Calculated properties

| crystal | space group | system | functional | remark | result |
|---|---|---|---|---|---|
| rhombohedral LiCa2AgCl6 | R3 | - | DFT-HSE06 | - | cell length a 6.819 Å; lattice constant c 18.64 Å; density ρ 2.705 g cm⁻³; mean NN distance 2.618 Å; shortest Cl–X distance (X in the first shell) 2.526 Å; maximum first-shell bond length around chlorine 3.014 Å |
| cubic MoCo2Zn | Fm-3m | - | DFT-r2SCAN | - | average partial charge on molybdenum by Bader partitioning 0.55 e; average partial charge on cobalt by Bader partitioning -0.33 e; average partial charge on zinc by Bader partitioning 0.10 e |
| monoclinic Sb2OSeS | C2/m | valence-band holes | HSE06 with spin–orbit coupling | - | Seebeck coefficient α for a doping density of 1e+18/cm³ at 600 K 690 μV K⁻¹; Seebeck coefficient α for a doping density of 1e+19/cm³ at 600 K 491 μV K⁻¹; Seebeck coefficient α for a doping density of 1e+20/cm³ at 600 K 294 μV K⁻¹; Seebeck coefficient α for a doping density of 1e+21/cm³ at 600 K 109 μV K⁻¹ |
| monoclinic TiMo3 | P2_1/m | - | vdW-DF2 | doubtful: it includes the strain energy of another functional's geometry | formation energy per atom -0.09 eV atom⁻¹ |